Computed values

We ran r2SCAN on TaCuO3 [Pnma] and found that its K/μ is 2.70, its compressional wave velocity is 5.82 km s⁻¹, its shear wave velocity is 2.90 km s⁻¹, its Debye sound velocity v_D is 3.25 km s⁻¹, its Debye temp. is 433 K and its κ_L,min is 1.3 W/m-K.
When Ga3Rh4Ti [P4/mmm] is calculated with r2SCAN (remark: metallic, and in good metals electrons carry most of the heat), the K/μ is 3.25, the compressional wave velocity is 5.47 km s⁻¹, the shear wave velocity is 2.56 km s⁻¹, the Debye sound velocity v_D is 2.88 km s⁻¹, the Debye temp. is 358 K and the κ_L,min is 1.0 W/m-K.
We ran r2SCAN+rVV10 on Sc4SbTe4 [C2/m] (remark: metallic, and in good metals electrons carry most of the heat) and found that its K/μ is 1.47, its compressional wave velocity is 4.24 km s⁻¹, its shear wave velocity is 2.54 km s⁻¹, its Debye sound velocity v_D is 2.81 km s⁻¹, its Debye temp. is 277 K and its κ_L,min is 0.57 W/m-K.
We ran r2SCAN on Cu2YBaO5 [P4/mmm] and found that its K/μ is 2.03, its compressional wave velocity is 6.14 km s⁻¹, its shear wave velocity is 3.35 km s⁻¹, its Debye sound velocity v_D is 3.74 km s⁻¹, its Debye temp. is 481 K and its κ_L,min is 1.3 W/m-K.
When Pd8SnP2 [C2/m] is calculated with r2SCAN (remark: metallic, and in good metals electrons carry most of the heat), the K/μ is 4.36, the compressional wave velocity is 4.63 km s⁻¹, the shear wave velocity is 1.94 km s⁻¹, the Debye sound velocity v_D is 2.20 km s⁻¹, the Debye temp. is 263 K and the κ_L,min is 0.77 W/m-K.
We ran r2SCAN+rVV10 on CdRb2Cl4 [I4/mmm] and found that its K/μ is 2.66, its compressional wave velocity is 3.39 km s⁻¹, its shear wave velocity is 1.70 km s⁻¹, its Debye sound velocity v_D is 1.90 km s⁻¹, its Debye temp. is 181 K and its κ_L,min is 0.38 W/m-K.
When InZrHf2 [I4/mmm] is calculated with r2SCAN (remark: metallic, and in good metals electrons carry most of the heat), the K/μ is 1.78, the compressional wave velocity is 4.16 km s⁻¹, the shear wave velocity is 2.36 km s⁻¹, the Debye sound velocity v_D is 2.62 km s⁻¹, the Debye temp. is 279 K and the κ_L,min is 0.63 W/m-K.
When Tutton salt Rb2Mg(SeO4)2·6H2O is calculated with r2SCAN, the K/μ is 2.69, the compressional wave velocity is 3.73 km s⁻¹, the shear wave velocity is 1.86 km s⁻¹, the Debye sound velocity v_D is 2.09 km s⁻¹, the Debye temp. is 275 K and the κ_L,min is 0.81 W/m-K.
When Bi2Sr2O2S3 [C2/m] is calculated with r2SCAN, the K/μ is 1.99, the compressional wave velocity is 3.75 km s⁻¹, the shear wave velocity is 2.06 km s⁻¹, the Debye sound velocity v_D is 2.29 km s⁻¹, the Debye temp. is 240 K and the κ_L,min is 0.54 W/m-K.
We ran r2SCAN+U on Ca6Co3RhO12 [P-1] and found that its K/μ is 2.09, its compressional wave velocity is 6.85 km s⁻¹, its shear wave velocity is 3.70 km s⁻¹, its Debye sound velocity v_D is 4.13 km s⁻¹, its Debye temp. is 544 K and its κ_L,min is 1.5 W/m-K.
We ran r2SCAN+rVV10 on CsRb2TlBr4 [P2/m] and found that its K/μ is 2.47, its compressional wave velocity is 2.46 km s⁻¹, its shear wave velocity is 1.26 km s⁻¹, its Debye sound velocity v_D is 1.41 km s⁻¹, its Debye temp. is 122 K and its κ_L,min is 0.23 W/m-K.
We ran r2SCAN+rVV10 on BS [R3m] and found that its K/μ is 1.28, its compressional wave velocity is 6.94 km s⁻¹, its shear wave velocity is 4.30 km s⁻¹, its Debye sound velocity v_D is 4.74 km s⁻¹, its Debye temp. is 589 K and its κ_L,min is 1.5 W/m-K.
When CrNbO4 [Pbcn] is calculated with r2SCAN+U, the K/μ is 2.16, the compressional wave velocity is 8.48 km s⁻¹, the shear wave velocity is 4.54 km s⁻¹, the Debye sound velocity v_D is 5.07 km s⁻¹, the Debye temp. is 687 K and the κ_L,min is 2.0 W/m-K.
We ran r2SCAN+U on BaV(PO4)2 [P-1] and found that its K/μ is 1.13, its compressional wave velocity is 4.80 km s⁻¹, its shear wave velocity is 3.06 km s⁻¹, its Debye sound velocity v_D is 3.36 km s⁻¹, its Debye temp. is 423 K and its κ_L,min is 1.1 W/m-K.
We ran r2SCAN on TiAuSn [P63mc] (remark: metallic, and in good metals electrons carry most of the heat) and found that its K/μ is 2.70, its compressional wave velocity is 3.59 km s⁻¹, its shear wave velocity is 1.79 km s⁻¹, its Debye sound velocity v_D is 2.00 km s⁻¹, its Debye temp. is 221 K and its κ_L,min is 0.55 W/m-K.
When Na2Si2O5 [P21/c] is calculated with r2SCAN, the K/μ is 1.35, the compressional wave velocity is 6.15 km s⁻¹, the shear wave velocity is 3.75 km s⁻¹, the Debye sound velocity v_D is 4.14 km s⁻¹, the Debye temp. is 525 K and the κ_L,min is 1.4 W/m-K.
When Gd2GeO5 [P2_1/c] is calculated with r2SCAN, the K/μ is 2.38, the compressional wave velocity is 4.99 km s⁻¹, the shear wave velocity is 2.59 km s⁻¹, the Debye sound velocity v_D is 2.90 km s⁻¹, the Debye temp. is 361 K and the κ_L,min is 0.99 W/m-K.
We ran r2SCAN on Ag3Pt2 [R-3m] (remark: metallic, and in good metals electrons carry most of the heat) and found that its K/μ is 3.11, its compressional wave velocity is 4.01 km s⁻¹, its shear wave velocity is 1.90 km s⁻¹, its Debye sound velocity v_D is 2.14 km s⁻¹, its Debye temp. is 252 K and its κ_L,min is 0.68 W/m-K.
We ran r2SCAN+U on Al4Mn13Sb2Si2O28 [C2/m] and found that its K/μ is 2.58, its compressional wave velocity is 6.90 km s⁻¹, its shear wave velocity is 3.48 km s⁻¹, its Debye sound velocity v_D is 3.91 km s⁻¹, its Debye temp. is 513 K and its κ_L,min is 1.5 W/m-K.
We ran r2SCAN on Cu3CaSr2O6 [P4/mmm] (remark: metallic, and in good metals electrons carry most of the heat) and found that its K/μ is 2.15, its compressional wave velocity is 5.65 km s⁻¹, its shear wave velocity is 3.03 km s⁻¹, its Debye sound velocity v_D is 3.38 km s⁻¹, its Debye temp. is 422 K and its κ_L,min is 1.1 W/m-K.
We ran r2SCAN on DyCeS3 [Pnma] and found that its K/μ is 2.01, its compressional wave velocity is 4.75 km s⁻¹, its shear wave velocity is 2.60 km s⁻¹, its Debye sound velocity v_D is 2.90 km s⁻¹, its Debye temp. is 304 K and its κ_L,min is 0.69 W/m-K.
When CaGe2VO7 [C2] is calculated with r2SCAN+U, the K/μ is 2.46, the compressional wave velocity is 7.03 km s⁻¹, the shear wave velocity is 3.61 km s⁻¹, the Debye sound velocity v_D is 4.04 km s⁻¹, the Debye temp. is 523 K and the κ_L,min is 1.5 W/m-K.
When Cu2Sr3Si4 [C2/m] is calculated with r2SCAN (remark: metallic, and in good metals electrons carry most of the heat), the K/μ is 1.45, the compressional wave velocity is 5.53 km s⁻¹, the shear wave velocity is 3.31 km s⁻¹, the Debye sound velocity v_D is 3.66 km s⁻¹, the Debye temp. is 386 K and the κ_L,min is 0.85 W/m-K.
When MgAgCsS2 [Cmme] is calculated with r2SCAN+rVV10, the K/μ is 2.07, the compressional wave velocity is 3.25 km s⁻¹, the shear wave velocity is 1.76 km s⁻¹, the Debye sound velocity v_D is 1.96 km s⁻¹, the Debye temp. is 195 K and the κ_L,min is 0.42 W/m-K.